Calculated properties

Within r2SCAN+DMFT at 600 K with a fixed double counting, paramagnetic, Y<sub>2</sub>Co<sub>2</sub>Ru [C2/c] (double counting: fixed, bands: r2scan, kelvin: 600) is found to have a DMFT spectral gap in the paramagnetic state of 0.0 eV, a largest long-time local moment (z component, paramagnetic DMFT) of 0.66 μ_B and a largest equal-time local moment ⟨m_z²⟩^(1/2) from dynamical mean-field theory (DMFT) of 1.55 μ_B.
Within r2SCAN+D4, Bi<sub>3</sub>Sb<sub>3</sub>O<sub>3</sub>AsS<sub>5</sub> [Cm] (two dopants in close proximity) (remark: doubtful: the cells may differ in a second way, such as a distortion that only some of them made, so their differences needn't come from the stated change) is found to have a pair interaction energy E<sub>int</sub> (negative values indicate attraction) of -0.105 eV.
Within r2SCAN+rVV10 with HSE06 band edges, the V<sub>In</sub> defect in Mg<sub>2</sub>In<sub>2</sub>Se<sub>5</sub> [P-3m1] (defect formation energy minimized over growth conditions) (remark: further charges may be stable) is found to have a formation energy at the VBM for charge state +1 of 1.45 eV, a formation energy at the VBM for charge state 0 of 2.42 eV, a formation energy at the VBM for charge state -1 of 2.49 eV, a formation energy at the VBM for charge state -2 of 3.77 eV and a formation energy at the VBM for charge state -3 of 4.83 eV.
Within r2SCAN with HSE06 band edges, the H<sub>i</sub> defect in KBOF<sub>2</sub> [P2<sub>1</sub>/c] is found to have a transition level (+1/-1) above E<sub>v</sub> of 4.69 eV and a transition level (+1/-1) below E<sub>c</sub> of 3.42 eV.
Within r2SCAN+rVV10, amorphous Si45Y35B20 oxide (remark: a learned potential made the glass) is found to have an average Born effective charge of B of 2.25 e, an average Born effective charge of O of -1.85 e, an average Born effective charge of Si of 3.29 e and an average Born effective charge of Y of 3.66 e.
Within r2SCAN+rVV10, Sn<sub>3</sub>IrS<sub>8</sub> [C2/m] (T = 600 K) is found to have a median free path of the heat carriers of 27 nm, a median phonon group velocity (heat-carrying modes) of 2.9 km/s and a median τ of heat-carrying phonons of 8.9 ps.
Within r2SCAN+SOC, Ba<sub>2</sub>CuNiGe<sub>6</sub> [Amm2] (P = 4 GPa) is found to have a D(E) averaged from about 0.2 eV below to about 0.2 eV above E<sub>F</sub> of 0.311 states/eV per atom.
Within r2SCAN+rVV10, Cs2KAlCl6 [Fm-3m] is found to have an electron effective mass m<sub>n</sub>* (density of states) of 0.46 m₀, a 300 K effective density of conduction-band states N<sub>C</sub> of 7.8e+18 cm^-3, a CB1–CB2 separation of 1.01 eV, a hole eff. mass of 3.1 m₀, a hole DOS effective mass of 10 m₀ and a N<sub>V</sub> (300 K) of 8.4e+20 cm^-3.
Within r2SCAN meta-GGA, U<sub>3</sub>O<sub>8</sub>(OH)<sub>2</sub> [P-1] is found to have a c<sub>V</sub>(298 K) of 0.311 kJ/(kg K).
HfTiAl<sub>6</sub> [P4/mmm] was studied in r2SCAN meta-GGA, where its interband part of Im ε(ω) at a photon energy of 3 eV equals 17 and its interband part of Im ε(ω) at a photon energy of 5 eV equals 13.
hexagonal TaB<sub>2</sub>(0001)/bcc W(100), coincidence cell 4 was studied in r2SCAN+rVV10, where its work of separation per unit area equals 5.82 J/m2, its shortest interatomic distance across the interface equals 2.60 angstrom and its contact potential difference Φ(TaB<sub>2</sub>) − Φ(W) equals 0.688 eV.
Within DFT (PBEsol), the S<sub>i</sub> defect in TiV<sub>2</sub>C<sub>2</sub> [Immm] is found to have a single-atom sulfur binding energy in the host of 0.95 eV, a volume occupied by a single inserted S atom of 9.1 Å³ and a net spin moment change of the simulation cell after inserting one sulfur atom of 0.00 μ_B.
Within r2SCAN meta-GGA, SrPdPt<sub>3</sub>B [P6/mmm] is found to have a Pt–B nearest-neighbor distance of 2.19 angstrom, a Pd–Pt nearest-neighbor distance of 2.79 angstrom, a Sr–Pt nearest-neighbor distance of 3.15 angstrom and a Sr–Pd nearest-neighbor distance of 3.19 angstrom.
Within r2SCAN+rVV10 shifted to the HSE06 gap, C<sub>6</sub>H<sub>4</sub>O<sub>2</sub>NCl [P-1] is found to have a long-wavelength limit of the optical refractive index n<sub>∞</sub> of 1.79, an electronic dielectric constant of 3.21, a refractive index at 589 nm of 1.84, a long-wavelength birefringence of 0.471, a double refraction for 589 nm light of 0.522 and an Abbe number V<sub>d</sub> of 23.
Within r2SCAN meta-GGA, hexagonal YInO<sub>3</sub> [P6<sub>3</sub>cm] is found to have an electron effective mass m<sub>n</sub>* (density of states) of 0.40 m₀, a 300 K effective density of conduction-band states N<sub>C</sub> of 6.4e+18 cm^-3, a CB1–CB2 separation of 0.86 eV, a hole eff. mass of 2.5 m₀, a hole DOS effective mass of 7.7 m₀ and a N<sub>V</sub> (300 K) of 5.4e+20 cm^-3.
Within r2SCAN meta-GGA, AgTa(PO<sub>4</sub>)<sub>2</sub> [C2/m] is found to have a valence-band separation E<sub>v1</sub> − E<sub>v2</sub> of 0.42 eV.
Within DD-r2SCANH with spin-orbit coupling, YGeO<sub>2</sub>(AsO<sub>4</sub>) [P2<sub>1</sub>/m] is found to have a calculated band gap of 6.4 eV.
Within r2SCAN meta-GGA, YIrB4 [Pbam] is found to have a wavelength of the reflectance dip of 670 nm and a reflectance at the dip of 37 %.
PrAl3B4O12 [No. 15] was studied in r2SCAN meta-GGA, where its electron m* at 3° relative to the c axis equals 0.94 m₀, its b-axis electron effective mass equals 2.8 m₀ and its electron effective mass m* along a direction tilted 3° from the reciprocal axis a* equals 7.2 m₀.
Within r2SCAN+rVV10, Rb<sub>2</sub>K<sub>3</sub>Br<sub>5</sub> [C2/m] is found to have a K–Br nearest-neighbor distance of 3.10 angstrom and a Rb–Br nearest-neighbor distance of 3.49 angstrom.
Within r2SCAN+U, Mg<sub>14</sub>CoFeO<sub>16</sub> [P4/mmm] is found to have an E<sub>form</sub> of -2.8 eV/atom.
VAs2 [C2/m] was studied in r2SCAN meta-GGA, where its V-3d N(E<sub>F</sub>) per eV per V atom equals 0.29, its As-4s N(E<sub>F</sub>) per eV per As atom equals 0.004 and its As-4p N(E<sub>F</sub>) per eV per As atom equals 0.038.
Within HSE06 hybrid DFT, Na<sub>3</sub>Ba(O<sub>2</sub>)<sub>4</sub> [I4/mmm] is found to have a largest sphere-integrated O moment magnitude of 0.26 μ_B.
Within r2SCAN meta-GGA, Ta2Co3Rh3 [Pmmm] is found to have an E<sub>form</sub> of -0.4 eV/atom.